Simulation summary

With r2SCAN, we obtain for CsNa3Li12Ge4O16 (I4/m) an isochoric specific heat capacity (298 K) of 0.808 J/g·K.
With r2SCAN, we obtain for Fe2Co (P-3m1) a calculated density of 8.23 g/cm3, an E_compound − E_competing phases of -1 meV/atom, a cohesive energy Ec of 4.85 eV/atom and a Fermi-level density of states of 0.27 per eV per atom.
Calculations on Co5IrPt6 (Immm) with r2SCAN yield a first-neighbor distance r(Co–Pt) of 2.64 Å and a first-neighbor distance r(Co–Ir) of 2.67 Å.
With r2SCAN, we obtain for BaY2F8 (P4/mmm) a me* of 0.81 mₑ.
Calculations on Fm-3m Xe(110) on top of Pmc21 ScAlN2(110) [wurtzite (10-10)] with r²SCAN+rVV10 yield a separation work of 0.208 J/m^2, a minimum atom–atom distance between film and substrate of 3.34 Å and an interfacial dipole of -0.395 eV.
Calculations on EuAl2Ge2 (P-3m1) with r2SCAN yield an elastic constant C11 of 133 GPa, an elastic constant C12 of 39.4 GPa, an elastic constant C13 of 31.9 GPa, an elastic constant C33 of 102 GPa, an elastic constant C44 of 44.4 GPa and an elastic constant C14 of 11.4 GPa.
With r2SCAN, we obtain for BaYCd4 (P6/mmm) a K0 of 42 GPa.
With r²SCAN+rVV10 and r²SCAN, we obtain for KLaSiS4 (P21) an elastic constant C11 of 59.3 GPa, an elastic constant C12 of 13.3 GPa, an elastic constant C13 of 16.3 GPa, an elastic constant C22 of 51.1 GPa, an elastic constant C23 of 10.1 GPa and an elastic constant C33 of 40.9 GPa.
Calculations on Rb2RuTa3O12 (R-3m) with r2SCAN yield a convex hull distance ΔE_hull of 45 meV/atom, a cohesive energy Ec of 6.03 eV/atom, a calculated density of 5.99 g/cm3 and an energy of formation including the spin-orbit interaction of -2.378 eV/atom.
With r2SCAN, we obtain for CuZn3InS5 (P1) a Froehlich coupling parameter of the electron polaron of 0.414, an e⁻ polaron binding energy of 16 meV, an electron polaron effective mass of 0.20 mₑ, a valence-band Fröhlich constant of 1.12, an Eb (hole polaron) of 44 meV and a mean longitudinal optical phonon energy of 39 meV.
With PET-MAD-S 1.6 (machine-learned potential), we obtain for PdTl2F6 (P-3m1) an elastic modulus C44 of 11.77 GPa, a ν (Hill average) of 0.294, a polycrystalline P-wave velocity of 2.559 km/s, a vt (polycrystal) of 1.382 km/s and a θD from elastic constants of 182.3 K.
With r2SCAN, we obtain for Pt2CuIn4 (R-3m) a hyperbolic spectral bandwidth Δ(ħω) of 0.00 eV and a mean interband ε″ (800–2500 nm) of 36.
Calculations on TbTc2 (10-11) (P63/mmc) (top layer half a layer of Tc, then TbTc) with r2SCAN yield a tensile surface stress τ averaged over in-plane directions of 2.7 N/m.
With r²SCAN+rVV10, we obtain for Rb3Mg2CdCl9 (P-3m1) an n-type DOS effective mass of 0.39 mₑ, a CB effective density of states at 300 K of 6.2e+18 cm^-3, an energy separation between the two lowest conduction bands of 2.25 eV, an effective mass of a hole (m*h) of 1.9 mₑ, a valence-band density-of-states effective mass of 7.4 mₑ and a valence-band effective DOS at 300 K of 5e+20 cm^-3.
With r2SCAN, we obtain for Ba2CuZn2 (C2/m) an elastic constant C46 of 0.1 GPa.
Calculations on TlCeSiS4 (P-1) with r²SCAN+rVV10 yield a heat of formation of -1.37 eV/atom.
Calculations on RbAu2PTe4 (I222) with PBEsol yield a mean atomic volume of 32.8 A^3/atom.
Calculations on NbVSi (Pnma) with r2SCAN yield a shear modulus μ of 125 GPa, a modulus of elasticity in tension of 312 GPa, a Poisson ratio (ν) of 0.25, a calculated density of 6.50 g/cm3, a hydrostatic bulk modulus of 207 GPa and a universal anisotropic index of 0.50.
With r2SCAN, we obtain for GaMo4Se4S4 (F-43m) a linear pressure coefficient of Eg of -8.5 meV/GPa, a theoretical ∂Eg/∂(ln V) of 0.70 eV, a theoretical V(∂Eg^dir/∂V) of 0.70 eV, a logarithmic derivative of the magnetic moment with respect to volume of 0.45 and a hydrostatic bulk modulus of 82.0 GPa.
With r²SCAN+rVV10, we obtain for C9H14N4O3 (Pc) an electron effective mass along a of 2.2 mₑ, a conduction-band effective mass along b of 18 mₑ and an out-of-plane (⊥ ab) electron effective mass m* of 23 mₑ.
Calculations on Sr3Rh2Sn7 (Cmmm) with r2SCAN yield a mean atomic volume of 26.6 A^3/atom.
Calculations on CaPtZn2 (Pnma) with r2SCAN yield a reflectance at 450 nm of 46 %, a reflectance at 550 nm of 54 %, a reflectance at 633 nm of 58 % and a reflectance at 650 nm of 59 %.
Calculations on Sr2CoO2Cl2 (I4/mmm) (at 300 K) with r²SCAN+U yield a lattice thermal conductivity of 3.9 W/(m·K), a lattice thermal conductivity κ_pure of isotopically pure material of 3.9 W/(m·K), a κL at 100 nm grain size of 3.1 W/(m·K), a thermal diffusivity of the lattice of 1.9 mm²/s, a volumetric specific heat at constant volume of 2.08 MJ/(m³ K) and a heat-capacity-weighted relative anharmonic linewidth (% of phonon frequency) of 3.0.
With r²SCAN+U, we obtain for BaMnF4 (I41/amd) a theoretical min. direct gap of 4.07 eV.